DFT results

Within sX-LDA, Te2O2I7Br (P1) is found to have a unit-cell volume of 422.5 Å³, a number of atoms in the cell of 12 and a volume per atom of 35.21 Å³.
Within DFT-PBEsol, AuIr2Zr (P4/mmm) is found to have a unit-cell volume (Z = 1) of 63.60 Å³.